DFT results

Q: What does DFT (PBEsol) give for Li2NiCuP2 (P-4m2)?
A: The density is 4.22 g/cm³ and the states at Fermi level is 0.51 per eV per atom.

Task: estimate the r²SCAN+rVV10 result for CdAs2H6I2 (C2/m).
Answer: density 3.90 g/cm³, energy above competing phases 62 meV/atom and cohesive energy 2.35 eV/atom

Q: What does r2SCAN meta-GGA give for LiTiRuSb (F-43m)?
A: The density is 7.59 g/cm³ and the cohesive energy is 4.40 eV/atom.

Q: What does r²SCAN+rVV10 give for ThSnI6 (P-31c)?
A: The density is 5.32 g/cm³, the energy above competing phases is 39 meV/atom and the cohesive energy is 3.35 eV/atom.

Task: estimate the r²SCAN+rVV10 result for ordered KBa0.5Sr0.5As (P21/m).
Answer: density 3.60 g/cm³, energy above competing phases 11 meV/atom and cohesive energy 3.03 eV/atom

Q: What does r2SCAN meta-GGA give for BaMg2Au2 (I4/mmm)?
A: The density is 7.62 g/cm³, the energy above competing phases is -17 meV/atom, the cohesive energy is 3.11 eV/atom and the states at Fermi level is 0.42 per eV per atom.

Task: estimate the DFT (PBEsol) result for Ta2MoH2 (C2).
Answer: density 13.70 g/cm³ and states at Fermi level 0.32 per eV per atom

Q: What does r2SCAN meta-GGA give for Co3B (I-4)?
A: The density is 8.49 g/cm³, the cohesive energy is 5.20 eV/atom and the states at Fermi level is 0.72 per eV per atom.
In experiments on Co3B (orthorhombic, Pnma), the density is 8.13 g/cm³.